DFT results

With PBE linear response, Monte Carlo, we obtain for Mn2NiBi2 (space group P63mc) (transition: Curie) a T$_C$ from linear-response J$_{ij}$ of 677 K.
Calculations on Ag$_3$Cr$_2$F$_{12}$ (space group P-3) (transition: Curie) with PBE+U linear response, Monte Carlo yield a T$_C$ from linear-response J$_{ij}$ of 224 K.
Calculations on Mn$_2$CoRh (space group Fm-3m) (transition: Curie) with PBE linear response, Monte Carlo yield a T$_C$ from linear-response J$_{ij}$ of 602 K.